Within r2SCAN+rVV10, monoclinic Rb₃K₂InCl₆ in C2/m is found to have a hole effective mass along the b axis of 3.9 m_e and a mh* along c of 5.8 m_e.
Within r2SCAN, monoclinic Fe₂Co₃Ni₄ in C2/m is found to have a mean atomic volume of 10.9 Å³ per atom.
Within r2SCAN+rVV10, hexagonal Ba₂Ag₂AsP in P-6m2 is found to have a square root of the per-axis mean-square displacement (MSD) of Ba at 0 K of 0.039 Å, a square root of the per-axis mean-square displacement (MSD) of Ag at 0 K of 0.043 Å, a square root of the per-axis mean-square displacement (MSD) of As at 0 K of 0.045 Å and a square root of the per-axis mean-square displacement (MSD) of P at 0 K of 0.056 Å.
Mg2Au5Al in Pbam was studied in r2SCAN, where its interband ε2 at 3 eV equals 6.2 and its interband ε2 at 5 eV equals 3.5.
A F dopant on a Te site in wurtzite ZnTe in P6₃mc was studied in HSE06, where its (-/+) charge transition level above the VBM equals 1.38 eV and its (-/+) charge transition level below the CBM equals 0.96 eV.
Cs2PuBr2Cl4 in I4/mmm was studied in r2SCAN+U, where its Cs-site Vzz equals 0.95 ×10²¹ V/m², its asymmetry parameter of the electric field gradient at Cs equals 0.31, its unsigned quadrupole coupling constant (QCC) of Cs equals 0.079 MHz, its Cs NQR frequency ν_NQR (highest line) equals 0.017 MHz, its Br-site Vzz equals 9.56 ×10²¹ V/m² and its asymmetry parameter of the electric field gradient at Br equals 0.15.
Within r2SCAN+U, monoclinic Co₂IO₆ in P2/m is found to have a valence-band separation Ev1 − Ev2 within the VBM spin channel of 0.04 eV.
Within r2SCAN, sulvanite-type Cu₃TaTe₄ is found to have a NLO coefficient d_powder of 22.9 pm/V, a max. d_SHG (all polarizations parallel) of 31.3 pm/V, a refr. index of 2.974 and a Miller's delta of 0.047 pm/V.
Within r2SCAN+rVV10 shifted to the HSE06 gap, LaBrCl2 in P21/m is found to have a RI (long-wavelength limit) of 1.93, an electronic contribution to the dielectric constant of 3.74, an index of refraction at 589 nm of 1.97, a zero-frequency electronic birefringence Δn(0) of 0.052, an optical anisotropy Δn (589 nm) of 0.057 and an Abbe number of 33.
Within r2SCAN+rVV10, triclinic C₁₃H₁₅NO₃ in P-1 is found to have a hull distance of 177 meV/atom, an E_coh of 4.87 eV per atom and a crystal density of 1.41 g/cc.
Within r2SCAN, NbFe2Pt9 in P4/mmm is found to have a G-modulus of 101 GPa, an elastic modulus of 268 GPa, a Poisson ratio (ν) of 0.32, a crystal density of 18.1 g/cc, a B of 253 GPa and an AU of 0.35.
Within r2SCAN, YMg2Cu2 in P21/m is found to have an E_f of -0.12 eV per atom.
An ultrathin sheet of monoclinic Sn₂S₂SeTe in Pm (2-layer) was studied in r2SCAN+D3(BJ), where its energy of cleavage equals 0.32 J/m^2.
Within r2SCAN+rVV10, triclinic C₁₂H₁₆O₂ in P-1 is found to have an E_f of -0.19 eV per atom.
orthorhombic Ge₃O₄ (010) in Pbam (20.9 Å thin film) was studied in SG4, where its surface electron affinity (EA) equals 3.79 eV.
Within r2SCAN+rVV10, orthorhombic ordered Ba₂.₅Sr₀.₅As₂ in Immm is found to have a ratio of bulk modulus to shear modulus of 2.70, a longitudinal speed of sound of 3.14 km/s, a transverse sound velocity of 1.56 km/s, an average sound speed v_avg of 1.76 km/s, a Debye temperature TD of 152 K and a minimum lattice thermal conductivity of 0.29 W/m-K.
Ca2CuScO3Se in P4/nmm was studied in r2SCAN, where its computed energy gap equals 1.88 eV.
Within r2SCAN+rVV10, monoclinic AuSb₄ in P2₁/c is found to have a reflectivity for light of wavelength 450 nm of 54 %, a reflectivity for light of wavelength 550 nm of 55 %, a reflectivity for light of wavelength 633 nm of 57 % and a reflectivity for light of wavelength 650 nm of 57 %.
tetragonal V₂CrMn in P4/mmm was studied in r2SCAN + spin-orbit coupling, where its orbital contribution to the V magnetic moment with spins oriented along the c axis equals -0.021 μ_B and its mL(V) with spins along the a direction equals -0.021 μ_B.
spinel Ho₂MgSe₄ was studied in HSE06 (remark: 4f levels left out), where its computed minimum direct band gap equals 2.14 eV.
P63/mmc TaS2(0001) on Fm-3m CdO(100) was studied in r2SCAN+rVV10 with HSE06 band edges (remark: this method failed a lab check: a barrier's change between two metals on one substrate), where its electron Schottky barrier equals 0.140 eV and its hole Schottky barrier equals 0.738 eV.
Within r2SCAN, Zr3Rh4Ge4 in Immm is found to have a n(Zr 4d) per atom summed over filled states of 3.0, a mean energy of the filled zirconium 4d states measured from the Fermi level of -2.51 eV, a n(Rh 4d) per atom summed over filled states of 8.3, a mean energy of the filled rhodium 4d states measured from the Fermi level of -2.95 eV, a n(Ge 4s) per atom summed over filled states of 1.3 and a mean energy of the filled germanium 4s states measured from the Fermi level of -9.56 eV.
Sr2Au3Sn6 in P-62m was studied in r2SCAN, where its DOS(EF) equals 0.35 per eV per atom.
Within r2SCAN, TiVSn in I4/mmm (remark: metallic, and in good metals electrons carry most of the heat) is found to have a ratio of bulk modulus to shear modulus of 2.85, a longitudinal speed of sound of 4.83 km/s, a transverse sound velocity of 2.36 km/s, an average sound speed v_avg of 2.65 km/s, a Debye temperature TD of 301 K and a minimum lattice thermal conductivity of 0.77 W/m-K.
Within r2SCAN+D3(BJ), a neutral native Br interstitial in monoclinic RbVOBr₄ in C2 (supercell size: 28 atoms) is found to have a M_tot per cell of 1 μ_B.
Ta13W3 in Amm2 was studied in r2SCAN, where its reflectivity for light of wavelength 450 nm equals 46 %, its reflectivity for light of wavelength 550 nm equals 45 %, its reflectivity for light of wavelength 633 nm equals 46 % and its reflectivity for light of wavelength 650 nm equals 47 %.
orthorhombic ZnTa₂O₆ was studied in DD-r2SCANH with spin-orbit coupling, where its DD-r²SCANH direct–fundamental gap difference Eg,dir − Eg equals 0.10 eV.
A neutral native S interstitial in trigonal ZrMoS₄ in P-3m1 (supercell size: 48 atoms) was studied in GFN1-xTB (tight binding) (remark: doubtful: the cells may differ in a second way, such as a distortion that only some of them made, so their differences needn't come from the stated change), where its near-Fermi-level density of states (DOS, window half-width ≈ 0.4 eV) equals 0.501 states/eV per atom.
Within r2SCAN+rVV10, RbSn2Cl5 in I4/mcm is found to have an elastic stiffness C11 of 33.7 GPa, an elastic stiffness C12 of 13.9 GPa, an elastic stiffness C13 of 9.9 GPa, an elastic stiffness C33 of 22.7 GPa, an elastic stiffness C44 of 11.5 GPa and an elastic stiffness C66 of 15.1 GPa.
rhombohedral Ca₄MgNb₃N₈ in R-3m was studied in r2SCAN, where its 400–700 nm absorption cross section per volume of a sphere in water in the small-particle limit equals 7.8 μm²/μm³ and its 700–1350 nm absorption cross section per volume of a sphere in water in the small-particle limit equals 7.6 μm²/μm³.
orthorhombic ZrTaNb in Imma was studied in r2SCAN, where its reflectance dip wavelength equals 690 nm and its reflectance at the local minimum of the reflection spectrum equals 56 %.
tetragonal IrCoCuAl₃ in P4mm was studied in AM05, where its near-Fermi-level density of states (DOS, window half-width ≈ 0.4 eV) equals 0.302 states/eV per atom, its DOS spin polarization near EF equals -0.44 % and its maximum local spin moment equals 0.288 μ_B.